Computed values

* C3H7SbO2 (P-1, #2): HSE06+D3 cell volume V (Z = 2) 319.7 Å³
* FeGeTe3 (Pca21): r²SCAN+rVV10 cell volume V 494.2 Å³, number of formula units Z 4, volume per atom 24.71 Å³
* Fe2NScV (P4/mmm, #123): PET-OMat-S (machine-learned potential) unit cell volume (Z = 1) 60.10 Å³
* Br6InNaRb2 (Fm-3m, #225): r²SCAN+rVV10 cell volume V (Z = 4) 1314 Å³
* CuLa5Ni2 (I4/mcm, #140): r2SCAN volume of the unit cell 842.2 Å³, number of atoms in the cell 32
* Al2As6BIn3 (Cm, #8): PBE volume of the conventional unit cell (24 atoms) 588.8 Å³, volume per atom 24.53 Å³
* Cl4H4NP (C2/m, #12): r²SCAN+D4 unit cell volume (40 atoms) 738.4 Å³, volume per atom 18.46 Å³
* La3Sc (P63/mmc): LDA unit cell volume (Z = 2) 241.5 Å³
* W6RhNi (Pm-3): MACE-MPA-0 (machine-learned potential) unit cell volume (Z = 1) 119.9 Å³, volume per atom 14.99 Å³
* Cr2K3LiO8 (P-3m1, #164): SevenNet-0 (machine-learned potential) unit cell volume (14 atoms) 219.5 Å³
* rock-salt indium(III) nitride (Fm-3m, #225): AM05 unit cell volume (Z = 4) 100.4 Å³, volume per atom 12.55 Å³
* Ca3In3Ir2 (Pnma, #62): r2SCAN volume of the conventional unit cell 788.2 Å³, number of atoms in the cell 32
* F6SrV (Fm-3m, #225): r²SCAN+U volume of the conventional unit cell 617.6 Å³, number of formula units Z 4
* tetragonal zirconium oxide: SevenNet-l3i5 (machine-learned potential) unit cell volume 70.47 Å³, number of atoms in the cell 6
* Ir3MgNb2 (P4/mmm, #123): mBEEF unit cell volume 91.25 Å³, number of atoms in the cell 6, volume per atom 15.21 Å³
* rock-salt CdTe (Fm-3m): WC volume of the conventional unit cell 214.8 Å³, number of atoms in the cell 8
* Cs2TiBr4Cl2 (I4/mmm): r2SCAN conventional cell volume 610.0 Å³, number of atoms in the cell 18
* CsCl-type AgMg: PBE unit cell volume 37.09 Å³, number of atoms in the cell 2
* GeSe6Sn2 (R-3, #148): PBE+D3(BJ) unit cell volume (hexagonal axes) 656.4 Å³, number of atoms in the cell 27
* FeIr (Pm-3m, #221): r2SCAN unit cell volume 26.74 Å³, number of formula units Z 1
* ClFRb2 (P4/mmm, #123): SevenNet-0 (machine-learned potential) volume of the unit cell (Z = 1) 125.3 Å³, volume per atom 31.31 Å³
* MgBe4Se5 (Cc): r²SCAN+rVV10 unit cell volume (40 atoms) 747.2 Å³, volume per atom 18.68 Å³
* ZnAl2S4 (Fd-3m): PBEsol unit cell volume 992.9 Å³, number of formula units Z 8
* Ge2MnSr2 (Cmcm, #63): r2SCAN volume of the unit cell 521.2 Å³, number of formula units Z 4, volume per atom 26.06 Å³
* Ba2Cu3O8Y (P4/mmm, #123): SevenNet-l3i5 (machine-learned potential) conventional cell volume 179.2 Å³, number of atoms in the cell 14
* C11H7BF9N3 (P2_1, #4): r²SCAN+rVV10 unit cell volume (62 atoms) 633.0 Å³, volume per atom 10.21 Å³
* BaCrVOS2 (Imma): r2SCAN conventional cell volume (Z = 4) 437.0 Å³
* beta-Ti3Au (Pm-3n): r2SCAN volume of the unit cell (8 atoms) 131.8 Å³
* Br2I2InPbTl (Cm, #8): r2SCAN volume of the unit cell (14 atoms) 550.5 Å³, volume per atom 39.32 Å³
* LuRhZn2 (Fm-3m): r²SCAN+rVV10 unit-cell volume (16 atoms) 254.1 Å³, volume per atom 15.88 Å³
* defect chalcopyrite cadmium gallium telluride: MS2 cell volume 447.6 Å³, number of atoms in the cell 14
* Ba4N20Zr15 (P-1, #2): r2SCAN unit cell volume 549.5 Å³, number of formula units Z 1